Q: What does r2SCAN+rVV10 give for amorphous Ge13Se65Te22 (remark: a learned potential made the glass; this method failed its lab check; its conductivities tend to be low)?
A: The Allen–Feldman thermal conductivity κAF at 300 K is 0.122 W/(m K) and the thermal diffusivity (300 K) is 0.0992 mm²/s.

Task: estimate the r2SCAN+rVV10 result for melt-quenched amorphous Ga17Ge6Sb27Te50 (remark: a learned potential made the glass; this method failed its lab check; its conductivities tend to be low).
Answer: Allen–Feldman thermal conductivity κAF at 300 K 0.148 W/(m K) and thermal diffusivity (300 K) 0.122 mm²/s

Task: estimate the r2SCAN+rVV10 result for melt-quenched amorphous As29Sb35S36 (remark: a learned potential made the glass; this method failed its lab check; its conductivities tend to be low).
Answer: Allen–Feldman thermal conductivity κAF at 300 K 0.167 W/(m K) and thermal diffusivity (300 K) 0.117 mm²/s

Task: estimate the r2SCAN+rVV10 result for melt-quenched amorphous 81.7SnO2·11.2In2O3·7.1Ga2O3 (remark: a learned potential made the glass; this method failed its lab check; its conductivities tend to be low).
Answer: Allen–Feldman thermal conductivity κAF at 300 K 0.804 W/(m K) and thermal diffusivity (300 K) 0.324 mm²/s

Task: estimate the r2SCAN+rVV10 result for melt-quenched amorphous Ge50Si11S39 (remark: a learned potential made the glass; this method failed its lab check; its conductivities tend to be low).
Answer: Allen–Feldman thermal conductivity κAF at 300 K 0.259 W/(m K) and thermal diffusivity (300 K) 0.169 mm²/s

Q: What does r2SCAN+rVV10 give for amorphous Hf51Ta49 oxide (remark: a learned potential made the glass; this method failed its lab check; its conductivities tend to be low)?
A: The Allen–Feldman thermal conductivity κAF at 300 K is 0.760 W/(m K) and the thermal diffusivity (300 K) is 0.315 mm²/s.

Task: estimate the r2SCAN+rVV10 result for melt-quenched amorphous Si64C36 (2.618 g/cm3) (remark: a learned potential made the glass; this method failed its lab check; its conductivities tend to be low).
Answer: Allen–Feldman thermal conductivity κAF at 300 K 0.947 W/(m K) and thermal diffusivity (300 K) 0.483 mm²/s

Q: What does r2SCAN+rVV10 give for amorphous Na34Al31Si20Mg15 oxide (remark: a learned potential made the glass; this method failed its lab check; its conductivities tend to be low)?
A: The Allen–Feldman thermal conductivity κAF at 300 K is 0.936 W/(m K) and the thermal diffusivity (300 K) is 0.427 mm²/s.